DFT results

r2SCAN+rVV10 predicts that In2GaAs3 (P3m1) has a unit-cell volume (Z = 1) of 157.6 Å³ and a volume per atom of 26.26 Å³.
r2SCAN+SOC predicts that SrZrPt₂Zn₂ (P3̄m1, trigonal) has a conventional cell volume of 123.9 Å³ and a number of atoms in the cell of 6.
r2SCAN+U predicts that Cs₂MnSn₃O₈ (R3m, rhombohedral) has a unit cell volume (hexagonal axes) of 766.5 Å³ and a number of atoms in the cell of 42.
DFT-LDA predicts that ordered Sc₀.₅In₀.₂₅Al₀.₂₅N (P2/m, monoclinic) has a cell volume V (8 atoms) of 85.31 Å³ and a volume per atom of 10.66 Å³.
rVV10 predicts that MgTl₂S₄ (R3̄m, rhombohedral) has a volume of the unit cell (hexagonal axes) of 536.8 Å³ and a number of formula units Z of 3.
r2SCAN meta-GGA predicts that La₂ScSn₂ (Immm, orthorhombic) has a volume of the conventional unit cell of 307.7 Å³ and a number of atoms in the cell of 10.
MACE-MPA-0 (machine-learned potential) predicts that CaCdC₂O₆ (P2₁/c, monoclinic) has a volume of the conventional unit cell of 253.5 Å³ and a number of formula units Z of 2.
HSE06 hybrid DFT gives LuY₂In₃O₉ (P6₃cm, hexagonal) a cell volume V of 414.3 Å³ and a number of atoms in the cell of 30.
DFT (PBEsol) gives Nb2CrRh (P4/mmm) a cell volume V (Z = 1) of 59.75 Å³.
PBE+D3(BJ) predicts that Nb₃MoS₈ (R3m, rhombohedral) has a unit cell volume (hexagonal axes) of 649.8 Å³ and a number of formula units Z of 3.
DFT (PBEsol) predicts that Nb3Al5 (Pmmm) has a cell volume V (8 atoms) of 128.3 Å³.
BEEF-vdW predicts that ordered W₀.₇₅Mo₀.₂₅C (Amm2, orthorhombic) has a unit cell volume (16 atoms) of 168.4 Å³.
vdW-DF2 gives WPt (Pmma, orthorhombic) a volume of the unit cell of 66.80 Å³ and a number of atoms in the cell of 4.
r2SCAN meta-GGA predicts that BaMgCu₂P₂ (P3̄m1, trigonal) has a unit-cell volume of 112.1 Å³ and a number of formula units Z of 1.
PET-OMAD-S (machine-learned potential) predicts that Cd₂GeSiAs₂P₂ (C2, monoclinic) has a cell volume of 365.7 Å³ and a number of formula units Z of 2.
PET-OMat-S (machine-learned potential) predicts that ScAsSe₃ (P2₁/m, monoclinic) has a unit cell volume (Z = 2) of 252.4 Å³.
r2SCAN meta-GGA gives CuAlSnS₄ (P4₁22, tetragonal) a unit cell volume (Z = 4) of 530.0 Å³.
r2SCAN meta-GGA predicts that ordered AuInTe₀.₅Se₁.₅ (C2, monoclinic) has a conventional cell volume of 461.5 Å³ and a number of atoms in the cell of 16.
DFT-LDA predicts that AgGaSSe (C2/m) has a unit cell volume (16 atoms) of 344.5 Å³.
r2SCAN+rVV10 gives RbSb2O5F (I-4m2) a volume of the unit cell of 545.8 Å³ and a number of atoms in the cell of 36.
r2SCAN meta-GGA gives Er₂AlGe₂ (P4/mbm, tetragonal) a conventional cell volume of 203.0 Å³ and a number of atoms in the cell of 10.
DFT (PBEsol) predicts that C13H11Br2N2Sb (Cm) (remark: doubtful: two programs disagree under PBEsol) has a conventional cell volume of 766.0 Å³ and a number of atoms in the cell of 58.
TPSS gives NaYSSe (R3m, rhombohedral) a unit cell volume (hexagonal axes) of 292.0 Å³ and a number of formula units Z of 3.
r2SCAN meta-GGA gives Na₆CdGe₂ (C2/m, monoclinic) a volume of the unit cell (18 atoms) of 470.0 Å³.
SevenNet-l3i5 (machine-learned potential) gives Pt₂Ag₃ (R3̄m, rhombohedral) a unit cell volume (hexagonal axes, Z = 3) of 252.5 Å³ and a volume per atom of 16.84 Å³.
SevenNet-0 (machine-learned potential) predicts that Pb₆SeS₂Te₃ (P31m, trigonal) has a unit cell volume of 486.1 Å³ and a number of atoms in the cell of 12.
DFT (PBEsol) predicts that ordered Sn₃CdTe₀.₅Se₃.₅ (I4/mmm, tetragonal) has a conventional cell volume of 829.7 Å³, a number of atoms in the cell of 32 and a volume per atom of 25.93 Å³.
HSE06+D3 predicts that MgAl₂Se₄ (R3̄m, rhombohedral) has a unit-cell volume (hexagonal axes) of 481.7 Å³, a number of formula units Z of 3 and a volume per atom of 22.94 Å³.
r2SCAN meta-GGA gives KMn₂Zn₂As₃ (P4̄m2, tetragonal) a volume of the conventional unit cell of 175.2 Å³ and a number of formula units Z of 1.
HSE06 hybrid DFT gives Ag2CuAl3 (Pm) a unit cell volume (Z = 1) of 95.02 Å³.
PBE+D3(BJ) predicts that BiSbSe2Te (R3m) has a unit cell volume (hexagonal axes) of 432.1 Å³ and a number of formula units Z of 3.
DFT (PBEsol) gives CaSnO₂ (P4mm, tetragonal) a volume of the unit cell of 69.96 Å³ and a number of formula units Z of 1.